Calculated properties

orthorhombic SiS2
functional: PBE+D3(BJ)
distance from S to its farthest first-shell neighbor: 2.141 angstrom